First-principles data

CrIr2Rh (Ama2)
functional: r2SCAN meta-GGA
unit cell volume (Z = 4): 218.6 Å³